Simulation summary

r²SCAN predicts that Sc5Ga2 (space group Ibam) has a closest Sc–Ga contact distance of 2.84 Å and a first-neighbor distance r(Sc–Sc) of 3.00 Å. r²SCAN+rVV10 predicts that TaTi3Se8 (space group R-3m, no. 166) has a closest Ti–Se contact distance of 2.55 Å and a closest Ta–Se contact distance of 2.57 Å. r²SCAN gives Sc3InAl2 (space group P4/mmm) a closest Sc–Al contact distance of 2.98 Å and a first-neighbor distance r(In–In) of 3.09 Å. r²SCAN gives AgCs2ClF8 (space group Immm, no. 71) a closest Cl–F contact distance of 1.82 Å, a closest Ag–F contact distance of 1.92 Å and a closest Cs–F contact distance of 2.90 Å. r²SCAN predicts that Ni3N (space group P6322, no. 182) has a closest Ni–N contact distance of 1.86 Å. r²SCAN+U gives Mn2Ca3O7 (space group Cmc21, no. 36) a closest Mn–O contact distance of 1.88 Å and a closest Ca–O contact distance of 2.28 Å. r²SCAN gives Pt3Zn4 (space group R-3m) a closest Pt–Zn contact distance of 2.52 Å. r²SCAN predicts that Al4PtBaGe2 (space group R-3m, no. 166) has a closest Pt–Al contact distance of 2.55 Å, a closest Al–Ge contact distance of 2.58 Å and a closest Ba–Ge contact distance of 3.32 Å. r²SCAN predicts that Heusler InCu2Y (space group Fm-3m, no. 225) has a closest Cu–In contact distance of 2.86 Å and a closest Y–Cu contact distance of 2.86 Å. r²SCAN gives AuCuPtMg (space group Pmmm, no. 47) a closest Cu–Au contact distance of 2.72 Å and a closest Mg–Pt contact distance of 2.72 Å. r²SCAN predicts that Al9Mn2Ca (space group P6/mmm, no. 191) has a closest Mn–Al contact distance of 2.51 Å and a first-neighbor distance r(Ca–Ca) of 3.04 Å. r²SCAN predicts that Y3Fe3Bi (space group P63/m) has a first-neighbor distance r(Fe–Fe) of 2.36 Å, a closest Y–Fe contact distance of 2.86 Å and a closest Y–Bi contact distance of 3.25 Å. r²SCAN predicts that Fe3Rh13 (space group Amm2) has a closest Fe–Rh contact distance of 2.63 Å. r²SCAN+rVV10 predicts that Bi3Sr (space group C2/m, no. 12) has a first-neighbor distance r(Bi–Bi) of 2.99 Å and a closest Sr–Bi contact distance of 3.44 Å. r²SCAN gives Ir3VTi4 (space group I4/mmm, no. 139) a closest Ti–Ir contact distance of 2.65 Å and a closest Ti–V contact distance of 2.65 Å. r²SCAN predicts that Sn2Ru2La (space group I4/mmm, no. 139) has a closest Ru–Sn contact distance of 2.59 Å and a closest La–Ru contact distance of 3.52 Å. r²SCAN gives Ti2NiPd (space group Pm) a closest Ti–Ni contact distance of 2.59 Å and a closest Ti–Pd contact distance of 2.61 Å. r²SCAN+rVV10 gives C16H16N2S2 (space group P-1, no. 2) a closest H–N contact distance of 1.02 Å, a closest C–H contact distance of 1.08 Å, a closest C–N contact distance of 1.33 Å, a first-neighbor distance r(C–C) of 1.39 Å and a closest C–S contact distance of 1.68 Å. r²SCAN+rVV10 gives VBiPb2O6 (space group P21/c, no. 14) a closest V–O contact distance of 1.69 Å, a closest Bi–O contact distance of 2.17 Å and a closest Pb–O contact distance of 2.23 Å. r²SCAN+U gives PuBaO4 (space group Pbcm, no. 57) a closest Pu–O contact distance of 1.85 Å and a closest Ba–O contact distance of 2.72 Å. r²SCAN gives Zn2Ni2Ge (space group P-3m1, no. 164) a closest Ni–Ge contact distance of 2.36 Å and a closest Ni–Zn contact distance of 2.48 Å. r²SCAN predicts that SnPd6Ba2Si (space group C2/m, no. 12) has a closest Pd–Si contact distance of 2.39 Å, a closest Pd–Sn contact distance of 2.67 Å and a closest Ba–Pd contact distance of 3.21 Å. r²SCAN gives BaZrSiO5 (space group C2/c) a closest Si–O contact distance of 1.65 Å, a closest Zr–O contact distance of 2.00 Å and a closest Ba–O contact distance of 2.51 Å. r²SCAN+rVV10 predicts that C12H17NOZn (space group P-1, no. 2) has a closest H–C contact distance of 1.08 Å, a closest C–O contact distance of 1.31 Å, a closest N–C contact distance of 1.32 Å and a closest Zn–C contact distance of 1.96 Å. r²SCAN predicts that Ba2GdRuO6 (space group Fm-3m) has a closest Ru–O contact distance of 1.95 Å, a closest Gd–O contact distance of 2.25 Å and a closest Ba–O contact distance of 2.98 Å. r²SCAN+rVV10 predicts that OsNaBr6 (space group C2/c, no. 15) has a closest Os–Br contact distance of 2.44 Å and a closest Na–Br contact distance of 3.01 Å. r²SCAN+U gives Zr2Fe2Ca3SiO12 (space group I41/acd, no. 142) a closest Si–O contact distance of 1.64 Å, a closest Fe–O contact distance of 1.88 Å, a closest Zr–O contact distance of 2.06 Å and a closest Ca–O contact distance of 2.39 Å. r²SCAN predicts that Y4Ag3Zn (space group P4/mmm) has a closest Y–Zn contact distance of 3.09 Å and a closest Y–Ag contact distance of 3.14 Å. r²SCAN predicts that Y2Si(PO4)2(P2O7) (space group P21212) has a closest P–O contact distance of 1.49 Å, a closest Si–O contact distance of 1.62 Å and a closest Y–O contact distance of 2.21 Å. r²SCAN predicts that perovskite-type Rh3ErB has a closest Rh–B contact distance of 2.08 Å and a closest Er–Rh contact distance of 2.94 Å. r²SCAN+U predicts that Mn2Y2RaO7 (space group I4/mmm, no. 139) has a closest Mn–O contact distance of 1.97 Å, a closest Y–O contact distance of 2.13 Å and a closest Ra–O contact distance of 2.77 Å. r²SCAN gives NbP3O9 (space group Cc, no. 9) a closest P–O contact distance of 1.48 Å and a closest Nb–O contact distance of 2.11 Å.